First-principles data

HfZrO4 in P21, B on Zr's site, in the growth that favours it most
functional: r2SCAN with HSE06 band edges
charge-state +3 formation energy (EF at the VB maximum): 0.49 eV
charge-state +1 formation energy (EF at the VB maximum): 2.68 eV